{"compound": "ZrTiTa2N4", "space_group": "Pmm2", "system": "substitutional hafnium impurity at the titanium site, 1 out of 4", "method": "PBEsol", "density of states within about 0.4 eV of the Fermi level [states/eV per atom]": 0.353}
{"compound": "Fe4CoNi15", "space_group": "P4/mmm", "system": "at 12 gigapascals", "method": "vdW-DF2", "density of states within about 0.4 eV of the Fermi level [states/eV per atom]": 1.046, "spin polarisation near the Fermi level [%]": -62.09, "largest spin moment on one atom [μB]": 2.709}
{"compound": "CoMoAs2", "space_group": "P63/mmc", "method": "optPBE-vdW", "density of states within about 0.4 eV of the Fermi level [states/eV per atom]": 0.505}
{"compound": "MgVN2", "space_group": "R-3m", "system": "no spin", "method": "r2SCAN", "density of states within about 0.4 eV of the Fermi level [states/eV per atom]": 0.496, "energy relative to the ferromagnetic start [meV per V atom]": 93.54}